Simulation summary

With r2SCAN, we obtain for HfZrNiS4 (Cm) a unit cell volume of 267.9 Å³ and a number of formula units Z of 2.

Calculations on CoPd3Ni2 (Amm2) with PBE yield a unit cell volume of 160.0 Å³ and a number of atoms in the cell of 12.